Computed values

Formula, Space group, Theory, Result
Sr5TeSe4, R-3m, r2SCAN+rVV10, net moment 0.00 μB/formula unit
Ti4Fe2Ga5, No. 10, r²SCAN, total spin moment 1.09 μB per formula unit
CaIn4Pb4, No. 139, r²SCAN, magnetic moment 0.00 μB per formula unit
Cs3AsTe3, No. 160, r2SCAN+rVV10, magnetic moment 0.00 μB/formula unit